Compound; Symmetry; Functional; Result
Mg2NiP2; I-42d; r²SCAN+rVV10; "unit-cell volume (Z = 4) 313.6 Å³; volume per atom 15.68 Å³"
ordered Al0.5In0.5; Pmma, orthorhombic; DFT-PBEsol; "volume of the unit cell 85.19 Å³; number of atoms in the cell 4"
GdNbH8; C2/c, monoclinic; DFT (r2SCAN); cell volume (Z = 4) 343.2 Å³
CdHgS2; Cm; MACE-MPA-0 (machine-learned potential); cell volume (8 atoms) 213.7 Å³
SrYIn2; P4/mmm, tetragonal; DFT (r2SCAN); "cell volume V 117.8 Å³; number of formula units Z 1"
La2AlSi; Amm2, orthorhombic; optB88-vdW; unit-cell volume (Z = 4) 443.4 Å³
ordered Cd0.75Hg0.25S0.25Te0.75; Pm, monoclinic; DFT (LDA); unit-cell volume (8 atoms) 249.2 Å³
MgH2P2O7; C2/c, monoclinic; DFT (r2SCAN); "unit cell volume 483.8 Å³; number of formula units Z 4"